Q: What does r²SCAN give for V2P (divanadium phosphide) (Pnma)?
A: The Bader partial charge averaged over V sites is 0.87 e and the Bader partial charge averaged over P sites is -1.74 e.

Q: What does r²SCAN give for Sr3Ir4Sn4 (1 1 0) (I-43m) (top layer SrIr2Sn2, then Ir)?
A: The electron work function is 3.53 eV.

Q: What does r²SCAN give for Hf3Zr3CuSb2 (P-62m)?
A: The DOS at EF with SOC is 0.82 per eV per atom.

Q: What does r²SCAN+rVV10 give for Tl2CuPSe4 (I-4)?
A: The me* (DOS) is 0.70 m₀, the conduction band effective density of states Nc at room temperature is 1.5e+19 cm⁻³, the gap to the next-higher conduction band is 1.16 eV, the mh* is 0.68 m₀, the effective hole mass for density of states calculations is 1.2 m₀ and the Nv at room temperature is 3.5e+19 cm⁻³.

Q: What does r²SCAN give for Y6Mg5In (Cmmm)?
A: The energy of the highest-frequency phonon mode is 29 meV.

In the lab, CdSe (P63mc) shows a refractive index of 2.64 and a size of the birefringence of 0.019 (single crystal, positive uniaxial). In the lab, CdSe (wurtzite, P63mc) shows an electronic permittivity of 5.8.
Q: What does r²SCAN+rVV10 shifted to the HSE06 gap give for CdSe (cadmium(II) selenide) (P4_2/mnm)?
A: The long-wavelength index of refraction is 2.42, the ε_inf is 5.84, the refractive index at a wavelength of 589 nm is 2.65, the birefringence in the long-wavelength limit is 0.043, the birefringence at a wavelength of 589 nm is 0.069 and the photon energy at which the direct absorption coefficient reaches 1 μm⁻¹ is 1.71 eV.

Task: estimate the HSE06 result for LiGeSbSe3 (P3m1).
Answer: calculated electronic band gap 1.03 eV

Q: What does r²SCAN give for a crystalline Ti/Al2O3 gate stack, interfacial oxygen 4.5 nm⁻² (remark: a learned potential made the glass)?
A: The separated-electrode WF is 4.009 eV and the unrelaxed interfacial separation energy per unit area is 2.919 J/m^2.

Q: What does r²SCAN+rVV10 give for Ag2ZnSiTe4 (1 0 2) (I-4)?
A: The specific surface energy is 0.46 J/m^2.

Q: What does r²SCAN give for Ti5HgB8 (P-6m2)?
A: The modulus of elasticity in shear is 156 GPa and the elastic modulus is 376 GPa.

Task: estimate the r²SCAN result for PdAu3Bi4 (Pmm2).
Answer: 4d-projected electron count per Pd site in the occupied bands 9.4, occupied Pd 4d band center relative to the Fermi level -2.87 eV, 5d-projected electron count per Au site in the occupied bands 9.7, occupied Au 5d band center relative to the Fermi level -4.70 eV, 6s-projected electron count per Bi site in the occupied bands 1.9 and occupied Bi 6s band center relative to the Fermi level -10.94 eV

Q: What does r²SCAN+rVV10 give for CdS(11-20) [P6_3mc]/Nb2O5(111) [C2/c]?
A: The work of separation is 0.57 J/m^2, the shortest interatomic distance across the interface is 2.23 Å and the dipole-induced potential shift at the interface is -0.24 eV.